compound, space group, method, elastic constant C46 [GPa]
AgHfO(PO4), C2/c, r2SCAN meta-GGA, 4.0